Crystal & Symmetry & Functional & Result \\
\hline
Fe1 Ir9 W2 & P4/mmm & r2SCAN & W 5d electron count per atom (filled states) 4.8; mean energy of the filled tungsten 5d states measured from the Fermi level -4.15 eV; Fe 3d electron count per atom (filled states) 6.4; mean energy of the filled iron 3d states measured from the Fermi level -3.86 eV; Ir 5d electron count per atom (filled states) 7.9; mean energy of the filled iridium 5d states measured from the Fermi level -3.79 eV \\
Bi1 Ca1 Ni1 O5 & P2$_1$/c & r²SCAN+U & Bi 6s electron count per atom (filled states) 1.0; mean energy of the filled bismuth 6s states measured from the valence band edge -9.00 eV; Bi 6p electron count per atom (filled states) 1.1; mean energy of the filled bismuth 6p states measured from the valence band edge -4.07 eV; Ni 3d electron count per atom (filled states) 7.9; mean energy of the filled nickel 3d states measured from the valence band edge -4.24 eV \\